Within r2SCAN+rVV10, C<sub>15</sub>H<sub>14</sub>Cl<sub>2</sub> in P-1, No. 2 is found to have a theoretical bandgap energy of 3.71 eV.
molybdenum-titanium-niobium-phosphorus metallic glass (58 at.% Mo, 16 at.% Ti, 12 at.% Nb and 14 at.% P) was studied in r2SCAN (remark: a learned potential made the glass), where its mass per unit volume equals 8.25 g/cm^3.
The (101) surface of BaCo(SeO3)2 in Pnma (ending in Ba over 2 O) was studied in r2SCAN+U, where its local moment on the cobalt atoms nearest the surface equals 2.58 μ_B.
MgNpO<sub>4</sub> in Cmmm, No. 65 was studied in r2SCAN, where its cell volume per atom equals 12.3 Å³ per atom.